DFT results

Ba-Zn-Sn compound BaZn₂Sn₂ (P4/nmm)
functional: r²SCAN
bulk resistivity at room temperature: 21 μΩ·cm

Sc₃AsS₂ (Immm)
functional: r²SCAN
bulk resistivity at room temperature: 22 μΩ·cm

YAu2Si2 (I4/mmm)
functional: r²SCAN
bulk resistivity at room temperature: 18 μΩ·cm

Sc3Hf3Os4Ir2 (P4/mmm)
functional: r²SCAN
bulk resistivity at room temperature: 3 μΩ·cm